Simulation summary

We ran r²SCAN on Ca3Mg2Pt3In (Amm2) and found that its energy above hull is 11 meV/atom, its cohesive energy is 4.12 eV/atom, its states at Fermi level is 0.39 per eV per atom, its unenhanced Sommerfeld coefficient is 8.37 mJ/(mol K²), its density is 7.34 g/cm³ and its formation energy with spin-orbit coupling is -0.852 eV/atom.
We ran r²SCAN on Al4 Ga5 Zn1 (I4) and found that its energy above hull is 141 meV/atom, its cohesive energy is 2.86 eV/atom, its states at Fermi level is 0.37 per eV per atom, its unenhanced Sommerfeld coefficient is 8.6 mJ/(mol K²) and its density is 4.83 g/cm³.
We ran r²SCAN on La3Y2Ge3 (P63/mcm) and found that its energy above hull is 50 meV/atom, its cohesive energy is 4.79 eV/atom, its states at Fermi level is 0.60 per eV per atom, its unenhanced Sommerfeld coefficient is 11.44 mJ/(mol K²) and its density is 5.95 g/cm³.
When Au1 In1 Sr4 (C2/c) is calculated with r²SCAN, the energy above hull is 64 meV/atom, the cohesive energy is 2.63 eV/atom, the states at Fermi level is 0.85 per eV per atom, the unenhanced Sommerfeld coefficient is 12.00 mJ/(mol K²), the density is 4.58 g/cm³ and the formation energy with spin-orbit coupling is -0.465 eV/atom.
We ran r²SCAN on Gd10 O3 Si8 (P6/mmm) and found that its energy above hull is 86 meV/atom, its cohesive energy is 5.55 eV/atom, its states at Fermi level is 0.28 per eV per atom, its unenhanced Sommerfeld coefficient is 13.7 mJ/(mol K²) and its density is 7.21 g/cm³.
We ran r2SCAN+rVV10 on Ce1 Te6 Y1 (Amm2) and found that its energy above hull is 4 meV/atom, its cohesive energy is 4.09 eV/atom, its states at Fermi level is 0.32 per eV per atom, its unenhanced Sommerfeld coefficient is 6.16 mJ/(mol K²), its density is 6.73 g/cm³ and its formation energy with spin-orbit coupling is -1.118 eV/atom.
We ran r²SCAN on Al2 Fe1 La6 (P6̄2m) and found that its energy above hull is 94 meV/atom, its cohesive energy is 4.07 eV/atom, its states at Fermi level is 0.67 per eV per atom, its unenhanced Sommerfeld coefficient is 14.13 mJ/(mol K²) and its density is 5.70 g/cm³.
We ran r²SCAN on Y2ScNi (Imm2) and found that its energy above hull is 95 meV/atom, its cohesive energy is 4.37 eV/atom, its states at Fermi level is 1.11 per eV per atom, its unenhanced Sommerfeld coefficient is 10.48 mJ/(mol K²) and its density is 4.85 g/cm³.